Within HSE06, tetragonal LaScRh (P4/nmm) is found to have a cell volume V (6 atoms) of 143.9 Å³.
Within rev-vdW-DF2, orthorhombic NbW₂MoSe₈ (Pmm2) is found to have a cell volume V (Z = 1) of 250.7 Å³.
Within HSE06, rhombohedral In₂SnS (R3̄m) is found to have a cell volume V (hexagonal axes) of 303.1 Å³ and a number of formula units Z of 3.
multilayer Ti₃C₂ MXene was studied in r²SCAN, where its cell volume V (10 atoms) equals 123.0 Å³.
monoclinic Y₆P₃Te₂S (C2/m) was studied in r²SCAN, where its cell volume V equals 593.7 Å³ and its number of formula units Z equals 2.
Within r2SCAN+rVV10, Hf3Sn5S12 (Pm) is found to have a cell volume V (Z = 1) of 474.6 Å³.
monoclinic La₂ThSnS₆ (P2₁/m) was studied in r2SCAN+rVV10, where its cell volume V equals 497.4 Å³ and its number of atoms in the cell equals 20.
monoclinic WMo₃P₆Sb₂ (Cm) was studied in PBEsol, where its cell volume V (24 atoms) equals 383.9 Å³.
TlAlSe2 (I4/mcm) was studied in HSE06, where its cell volume V (16 atoms) equals 428.5 Å³.
monoclinic Pb₁₀SSeTe₈ (C2/m) was studied in PET-OMat-S (machine-learned potential), where its cell volume V equals 1365 Å³, its number of formula units Z equals 2 and its volume per atom equals 34.13 Å³.
Within PBEsol, trigonal YHfSbO₆ (P312) is found to have a cell volume V of 118.3 Å³ and a number of atoms in the cell of 9.
rhombohedral Y₂O₃ (yttrium oxide) (R3̄) was studied in HSE06, where its cell volume V (hexagonal axes, 60 atoms) equals 893.4 Å³.
monoclinic Fe₃PdAs₈ (P2/m) was studied in r²SCAN, where its cell volume V equals 193.2 Å³ and its number of atoms in the cell equals 12.
Within SevenNet-0 (machine-learned potential), cubic LaFeO3 (Pm-3m) is found to have a cell volume V (5 atoms) of 61.89 Å³.
Within SG4, tetragonal Nb₂N (diniobium nitride) (P4₂/mnm) is found to have a cell volume V of 80.18 Å³ and a number of atoms in the cell of 6.
Within r²SCAN, Y3Ir3Zn (Cmcm) is found to have a cell volume V (28 atoms) of 574.6 Å³ and a volume per atom of 20.52 Å³.
Within r²SCAN, orthorhombic V₅Ir (Cmmm) is found to have a cell volume V (Z = 2) of 159.5 Å³.
orthorhombic CuAl₅ (Pmmm) was studied in r2SCAN+SOC, where its cell volume V equals 90.60 Å³ and its number of atoms in the cell equals 6.
cubic Kr (krypton) (Im3̄m) was studied in r2SCAN+D3(BJ), where its cell volume V equals 91.57 Å³, its number of atoms in the cell equals 2 and its volume per atom equals 45.78 Å³.
orthorhombic ZrHf₂TaSi₄ (Pmmm) was studied in r²SCAN, where its cell volume V equals 137.4 Å³, its number of atoms in the cell equals 8 and its volume per atom equals 17.17 Å³.
Within r²SCAN, Al5P2As2Sb (Imm2) is found to have a cell volume V of 461.4 Å³ and a number of atoms in the cell of 20.
Within AM05, orthorhombic WRh₂Cu (Pmmm) is found to have a cell volume V of 54.01 Å³ and a number of atoms in the cell of 4.
cubic RaAu (Pm3̄m) was studied in r²SCAN, where its cell volume V equals 69.00 Å³ and its number of formula units Z equals 1.
Within CHGNet 0.3.0 (machine-learned potential), cuprite cuprous oxide is found to have a cell volume V of 78.49 Å³ and a number of atoms in the cell of 6.
monoclinic PdSeCl (C2/m) was studied in r2SCAN+rVV10, where its cell volume V (Z = 4) equals 275.9 Å³.
trigonal YCdInCl₆ (P3̄1c) was studied in r2SCAN+rVV10, where its cell volume V (Z = 2) equals 539.6 Å³.
monoclinic LiScZr₂O₆ (C2/m) was studied in MACE-MPA-0 (machine-learned potential), where its cell volume V (Z = 4) equals 618.2 Å³ and its volume per atom equals 15.46 Å³.
Within r2SCAN+D3(BJ), orthorhombic AsN₂F₅ (Immm) is found to have a cell volume V of 250.3 Å³ and a number of formula units Z of 2.
rhombohedral TaVGe₂ (R3) was studied in r²SCAN, where its cell volume V (hexagonal axes) equals 3737 Å³ and its number of formula units Z equals 60.
Within rigid-ion Morse (force field), CaTiO3 (R-3) is found to have a cell volume V (hexagonal axes, Z = 6) of 370.7 Å³.
MoPt2-type VPt₂ (Immm) was studied in PET-OMat-S (machine-learned potential), where its cell volume V (Z = 2) equals 88.21 Å³.
Within SCAN, L12 LaPd3 (Pm-3m) is found to have a cell volume V of 73.40 Å³ and a number of atoms in the cell of 4.